DFT results

NiIr5S8 (F-43m) by r2SCAN → calculated band gap with spin-orbit coupling 0.00 eV
Sr5Ga2Sn5 (C2/m) by r2SCAN → calculated band gap with spin-orbit coupling 0.00 eV